First-principles data

Calculations on Cs2In2(Te4O10)(TeO3)2 (P-1) with r2SCAN yield an average Bader volume per Cs atom of 36.6 Å3, an average Bader volume per In atom of 11.6 Å3, an average Bader volume per Te atom of 19.3 Å3 and an average Bader volume per O atom of 16.4 Å3. Calculations on CsLi2I3 (Cmcm) with r2SCAN+rVV10 yield an average Bader volume per Cs atom of 43.0 Å3, an average Bader volume per Li atom of 3.9 Å3 and an average Bader volume per I atom of 57.9 Å3. With r2SCAN, we obtain for TiMo (Cmmm) an average Bader volume per Ti atom of 12.0 Å3 and an average Bader volume per Mo atom of 20.2 Å3. With r2SCAN+rVV10, we obtain for KCdScBr6 (P-31c) an average Bader volume per K atom of 22.0 Å3, an average Bader volume per Cd atom of 16.9 Å3, an average Bader volume per Sc atom of 10.4 Å3 and an average Bader volume per Br atom of 40.0 Å3. Calculations on CsTlIBr (R3m) with r2SCAN+rVV10 yield an average Bader volume per Cs atom of 39.6 Å3, an average Bader volume per Tl atom of 33.9 Å3, an average Bader volume per I atom of 55.1 Å3 and an average Bader volume per Br atom of 44.0 Å3. With r2SCAN+U, we obtain for Sr5Ca3Mn7TiO24 (Cm) an average Bader volume per Sr atom of 14.5 Å3, an average Bader volume per Ca atom of 11.3 Å3, an average Bader volume per Mn atom of 6.5 Å3, an average Bader volume per Ti atom of 6.5 Å3 and an average Bader volume per O atom of 11.5 Å3. With r2SCAN+rVV10, we obtain for Cs6ZnS4 (P6_3mc) an average Bader volume per Cs atom of 37.7 Å3, an average Bader volume per Zn atom of 13.8 Å3 and an average Bader volume per S atom of 36.0 Å3. With r2SCAN, we obtain for CaRh2B2N (I4/mmm) an average Bader volume per Ca atom of 12.2 Å3, an average Bader volume per Rh atom of 17.1 Å3, an average Bader volume per B atom of 5.5 Å3 and an average Bader volume per N atom of 14.8 Å3. Calculations on HfAsS (Immm) with r2SCAN yield an average Bader volume per Hf atom of 12.7 Å3, an average Bader volume per As atom of 22.3 Å3 and an average Bader volume per S atom of 21.7 Å3. Calculations on BaMn(PO4)ClF (P21/c) with r2SCAN+U yield an average Bader volume per Ba atom of 24.1 Å3, an average Bader volume per Mn atom of 8.2 Å3, an average Bader volume per P atom of 2.7 Å3, an average Bader volume per O atom of 14.0 Å3, an average Bader volume per Cl atom of 28.8 Å3 and an average Bader volume per F atom of 14.1 Å3. With r2SCAN, we obtain for Sc3Ir6Si5 (Pmmn) an average Bader volume per Sc atom of 10.1 Å3, an average Bader volume per Ir atom of 21.2 Å3 and an average Bader volume per Si atom of 10.7 Å3. With r2SCAN, we obtain for Ra2AgF8 (Immm) an average Bader volume per Ag atom of 12.6 Å3, an average Bader volume per Ra atom of 26.6 Å3 and an average Bader volume per F atom of 14.0 Å3. With r2SCAN+rVV10, we obtain for MnTeI (Pmmn) an average Bader volume per Mn atom of 12.8 Å3, an average Bader volume per Te atom of 35.8 Å3 and an average Bader volume per I atom of 41.2 Å3. Calculations on PdH6C4O4 (palladium diacetate) (P2_1/m) with r2SCAN+rVV10 yield an average Bader volume per Pd atom of 15.9 Å3, an average Bader volume per H atom of 6.6 Å3, an average Bader volume per C atom of 8.0 Å3 and an average Bader volume per O atom of 15.3 Å3. With r2SCAN, we obtain for MnV2S4 (C2/m) an average Bader volume per Mn atom of 11.1 Å3, an average Bader volume per V atom of 9.5 Å3 and an average Bader volume per S atom of 22.8 Å3. Calculations on Sr2Pd2Ag3 (C2/m) with r2SCAN yield an average Bader volume per Sr atom of 19.1 Å3, an average Bader volume per Pd atom of 25.9 Å3 and an average Bader volume per Ag atom of 22.7 Å3. Calculations on HfMn2 (P6_3/mmc) with r2SCAN yield an average Bader volume per Hf atom of 15.7 Å3 and an average Bader volume per Mn atom of 15.8 Å3. With r2SCAN+rVV10, we obtain for CsIn2Sn2Br7 (Imm2) an average Bader volume per Cs atom of 41.7 Å3, an average Bader volume per In atom of 30.2 Å3, an average Bader volume per Sn atom of 23.8 Å3 and an average Bader volume per Br atom of 39.8 Å3. With r2SCAN+U+rVV10, we obtain for Cs2CoI4 (Pnma) an average Bader volume per Cs atom of 41.5 Å3, an average Bader volume per Co atom of 15.2 Å3 and an average Bader volume per I atom of 54.1 Å3. With r2SCAN, we obtain for ordered In0.5Ga0.5F3 (P-31c) an average Bader volume per In atom of 11.1 Å3, an average Bader volume per Ga atom of 6.4 Å3 and an average Bader volume per F atom of 13.8 Å3. With r2SCAN+U, we obtain for KMnF3 (potassium trifluoromanganate) (Pnma) an average Bader volume per K atom of 18.6 Å3, an average Bader volume per Mn atom of 9.6 Å3 and an average Bader volume per F atom of 14.9 Å3. With r2SCAN+rVV10, we obtain for LiPbLaSe3 (P21/m) an average Bader volume per Li atom of 3.6 Å3, an average Bader volume per Pb atom of 25.8 Å3, an average Bader volume per La atom of 22.5 Å3 and an average Bader volume per Se atom of 36.1 Å3. With r2SCAN+rVV10, we obtain for Pd3RhTe8 (C2/m) an average Bader volume per Pd atom of 18.3 Å3, an average Bader volume per Rh atom of 17.7 Å3 and an average Bader volume per Te atom of 27.6 Å3. Calculations on RbInP2Se7 (C2) with r2SCAN+rVV10 yield an average Bader volume per Rb atom of 30.0 Å3, an average Bader volume per In atom of 16.9 Å3, an average Bader volume per P atom of 15.1 Å3 and an average Bader volume per Se atom of 34.7 Å3.